DFT results

Ba₆As₂ON in P2₁/c, no. 14
functional: r2SCAN+rVV10
worst-axis resistivity scaling figure of merit ρ0 × λ: 65.9 ×10⁻¹⁶ Ω m²

InTi₆Ge in Amm2, no. 38
functional: r2SCAN meta-GGA
worst-axis resistivity scaling figure of merit ρ0 × λ: 51.7 ×10⁻¹⁶ Ω m²

CuNiSeS in R3m
functional: r2SCAN meta-GGA
worst-axis resistivity scaling figure of merit ρ0 × λ: 32.4 ×10⁻¹⁶ Ω m²

Nd₇Li₈Ge₁₀ in Cmmm, no. 65
functional: r2SCAN meta-GGA
worst-axis resistivity scaling figure of merit ρ0 × λ: 153 ×10⁻¹⁶ Ω m²

Pt₂RhSc₅ in Pbam, no. 55
functional: r2SCAN meta-GGA
worst-axis resistivity scaling figure of merit ρ0 × λ: 28.9 ×10⁻¹⁶ Ω m²

Mo₂La₂Ge₂C in C2/m, no. 12
functional: r2SCAN meta-GGA
worst-axis resistivity scaling figure of merit ρ0 × λ: 46.9 ×10⁻¹⁶ Ω m²

BaSr2Pt7B2 in R-3m
functional: r2SCAN meta-GGA
worst-axis resistivity scaling figure of merit ρ0 × λ: 38.4 ×10⁻¹⁶ Ω m²

Ni₅P₂ in P6₃cm, no. 185
functional: r2SCAN meta-GGA
worst-axis resistivity scaling figure of merit ρ0 × λ: 40.7 ×10⁻¹⁶ Ω m²

Al₂Ir₃Mg in Cmmm, no. 65
functional: r2SCAN meta-GGA
worst-axis resistivity scaling figure of merit ρ0 × λ: 17.0 ×10⁻¹⁶ Ω m²

Sn₄ZnMn in I4/mcm, no. 140
functional: r2SCAN meta-GGA
worst-axis resistivity scaling figure of merit ρ0 × λ: 20.0 ×10⁻¹⁶ Ω m²

SnGaCuNiLa in P4/nmm, no. 129
functional: r2SCAN meta-GGA
worst-axis resistivity scaling figure of merit ρ0 × λ: 20.4 ×10⁻¹⁶ Ω m²

RuGaMnO₆ in P4₂nm, no. 102
functional: r2SCAN+U
worst-axis resistivity scaling figure of merit ρ0 × λ: 899 ×10⁻¹⁶ Ω m²
current spin polarisation P: 51 %

LiAcAgGe2 in I-4m2
functional: r2SCAN meta-GGA
worst-axis resistivity scaling figure of merit ρ0 × λ: 23.1 ×10⁻¹⁶ Ω m²

Zr3SnO in Cmcm
functional: r2SCAN meta-GGA
worst-axis resistivity scaling figure of merit ρ0 × λ: 27.9 ×10⁻¹⁶ Ω m²

FeTeSe in Pmn2₁, no. 31
functional: r2SCAN meta-GGA
worst-axis resistivity scaling figure of merit ρ0 × λ: 58.0 ×10⁻¹⁶ Ω m²

Mo₂Pr₂C₃ in P2₁/c, no. 14
functional: r2SCAN meta-GGA
worst-axis resistivity scaling figure of merit ρ0 × λ: 42.1 ×10⁻¹⁶ Ω m²

RhNi₂Co in Ama2, no. 40
functional: r2SCAN meta-GGA
worst-axis resistivity scaling figure of merit ρ0 × λ: 9.00 ×10⁻¹⁶ Ω m²
current spin polarisation P: 44 %

SrMg2AuGe in I4mm
functional: r2SCAN meta-GGA
worst-axis resistivity scaling figure of merit ρ0 × λ: 21.3 ×10⁻¹⁶ Ω m²

GaZnAuZr in Pmmm, no. 47
functional: r2SCAN meta-GGA
worst-axis resistivity scaling figure of merit ρ0 × λ: 13.5 ×10⁻¹⁶ Ω m²

Sn₂PdNiBa in I-4m2, no. 119
functional: r2SCAN meta-GGA
worst-axis resistivity scaling figure of merit ρ0 × λ: 21.2 ×10⁻¹⁶ Ω m²

Au₅Pd₆Ca in Immm, no. 71
functional: r2SCAN meta-GGA
worst-axis resistivity scaling figure of merit ρ0 × λ: 20.1 ×10⁻¹⁶ Ω m²

InAu₅Si in P4/mmm, no. 123
functional: r2SCAN meta-GGA
worst-axis resistivity scaling figure of merit ρ0 × λ: 12.0 ×10⁻¹⁶ Ω m²

Ru₂MnV in P4/mmm, no. 123
functional: r2SCAN meta-GGA
worst-axis resistivity scaling figure of merit ρ0 × λ: 13.3 ×10⁻¹⁶ Ω m²
current spin polarisation P: 7 %

Al₃Ru₄Mn in P4/mmm, no. 123
functional: r2SCAN meta-GGA
worst-axis resistivity scaling figure of merit ρ0 × λ: 12.9 ×10⁻¹⁶ Ω m²